{"formula": "Li2PdF6", "sg": "P4_2/mnm, no. 136", "xc": "HSE06", "theoretical band gap [eV]": 4.28}
{"formula": "FrCr5Te8", "sg": "C2/m", "xc": "HSE06", "theoretical band gap [eV]": 0.00}
{"formula": "C16H16BClFeO3", "sg": "P-1", "xc": "r²SCAN+rVV10", "theoretical band gap [eV]": 3.81}
{"formula": "K2SI3Br3", "sg": "Fmm2, no. 42", "xc": "WC", "theoretical band gap [eV]": 0.54}
{"formula": "Cu4In3Sn3Sb2", "sg": "R3m, no. 160", "case": "lattice fixed to that of Au4In3Sn3Sb2", "xc": "HSE06", "theoretical band gap [eV]": 0.00}
{"formula": "Ca2ZnO3", "sg": "C2/c, no. 15", "xc": "HSE06", "theoretical band gap [eV]": 4.30}
{"formula": "Cs2BaCdBi2", "sg": "Pmc2_1, no. 26", "xc": "r²SCAN+rVV10", "theoretical band gap [eV]": 0.31}
{"formula": "vanadyl arsenate (VO(AsO4))", "sg": "P2_1/c, no. 14", "xc": "GW (G0W0 from r²SCAN)", "theoretical band gap [eV]": 4.39}
{"formula": "Cd2AsI", "sg": "I-42d, no. 122", "xc": "vdW-DF3-opt2", "theoretical band gap [eV]": 0.45}
{"formula": "Ti5Si", "sg": "R32", "case": "at 7.5 GPa", "xc": "PBEsol+DMFT", "theoretical band gap [eV]": 0.00}
{"formula": "Rb2MoI2Cl4", "sg": "I4/mmm, no. 139", "xc": "HSE06", "theoretical band gap [eV]": 1.36}
{"formula": "Y2TaNbN4O2", "sg": "Pm, no. 6", "xc": "PBEsol", "theoretical band gap [eV]": 2.16}
{"formula": "Si8BC6N", "sg": "Pmn2_1, no. 31", "xc": "r2SCAN", "theoretical band gap [eV]": 2.50}
{"formula": "Ca3YNP2", "sg": "Immm, no. 71", "case": "[001] axis strained uniaxially by -0.75%", "xc": "PBEsol", "theoretical band gap [eV]": 0.46}
{"formula": "Zn4SnO5", "sg": "Pca2_1, no. 29", "xc": "r²SCAN+rVV10", "theoretical band gap [eV]": 1.11}
{"formula": "C29H35NO6", "sg": "P1, no. 1", "xc": "HSE06", "theoretical band gap [eV]": 4.14}
{"formula": "Sr2MnMoO6", "sg": "I4/m, no. 87", "xc": "r²SCAN+U", "theoretical band gap [eV]": 1.05}
{"formula": "SnAs4Se7", "sg": "P-3m1, no. 164", "case": "[11-20] axis strained uniaxially by -1.2%", "xc": "rev-vdW-DF2", "theoretical band gap [eV]": 0.15}
{"formula": "ScGaAl8N10", "sg": "C2/m", "xc": "r²SCAN+rVV10", "theoretical band gap [eV]": 3.75}
{"formula": "Mo2SBr2", "sg": "Cmcm, no. 63", "xc": "HSE06", "theoretical band gap [eV]": 1.79, "expt.": "band gap = 1.64 eV (single crystal, direct, freshly cleaved bulk crystal surface, p-type, scanning tunneling spectroscopy)"}
{"formula": "chalcopyrite BeSiAs2", "sg": "I-42d", "xc": "DD-RSH-CAM with spin-orbit coupling", "theoretical band gap [eV]": 1.58}
{"formula": "arsenic selenide (As2Se3)", "sg": "C2/m, no. 12", "case": "[100] axis strained uniaxially by +3%", "xc": "rVV10", "theoretical band gap [eV]": 0.53, "expt.": "unstrained As2Se3 (amorphous): optical gap = 1.76 eV (300 K, liquid quenched)"}
{"formula": "NiLa3O", "sg": "Pm-3m", "xc": "PBEsol", "theoretical band gap [eV]": 0.00}
{"formula": "NaAuS4O14", "sg": "P2_1/c, no. 14", "xc": "HSE06", "theoretical band gap [eV]": 3.67}